Cs2CaSe2 (space group Ibam) was studied in PBEsol, where its lowest optical phonon at the zone centre (negative if imaginary) equals 28.77 cm⁻¹, its mean electronic relative permittivity equals 3.844 and its long-wavelength refractive index (mean over directions) equals 1.961.

Within r2SCAN, MgZn₂(AsO₄)₂ (space group P2₁/c) is found to have a distance to the next valence band of 0.00 eV.

Within r2SCAN, Hf₃SiO₈ (space group Immm) is found to have a mean distance from Si to its 6 nearest neighbours of 1.842 Å.

Negative charge carriers (e⁻) in SrCa₄Se₅ (space group C2/m) was studied in r2SCAN + SOC, where its highest power factor over relaxation time (300 K) equals 11 ×10¹⁰ W/(m K² s), its highest power factor over relaxation time (600 K) equals 30 ×10¹⁰ W/(m K² s) and its highest power factor over relaxation time (900 K) equals 52 ×10¹⁰ W/(m K² s).

Within r2SCAN, Ca₂MgWN₄ (space group Pmn2₁) (remark: elastically unstable) is found to have a density of 4.64 g/cm³.

Within r2SCAN, YRuPd2Ga4 (space group R-3m) is found to have a volume of 16.7 Å³ per atom.

MgNiO₂ (space group I4₁/amd) (+1% biaxial strain in the (001) plane) was studied in HSE06 (remark: not the ground state), where its lattice constant a equals 4.237 Å, its lattice constant c equals 8.315 Å, its density equals 5.118 g/cm³, its mean distance to the nearest neighbour equals 2.077 Å, its shortest distance from Ni to its first shell of neighbours equals 2.082 Å and its longest distance from Ni to its first shell of neighbours equals 2.118 Å.

Pt₂NiSi₃ (space group R3m) was studied in optB86b-vdW, where its computed band gap equals 0.00 eV.